With DFT-r2SCAN, we obtain for calcite-type InBO3 (R-3c) a thermal expansion coefficient along the a axis at 300 K of 1.2 ppm/K, a thermal expansion coefficient along the b axis at 300 K of 1.2 ppm/K and a linear thermal expansion coefficient along the c axis at 300 K of 12.3 ppm/K. Calculations on tapiolite FeO6Ta2 with r2SCAN+U yield a thermal expansion coefficient along the a axis at 300 K of 4.0 ppm/K, a thermal expansion coefficient along the b axis at 300 K of 4.0 ppm/K and a linear thermal expansion coefficient along the c axis at 300 K of 7.1 ppm/K.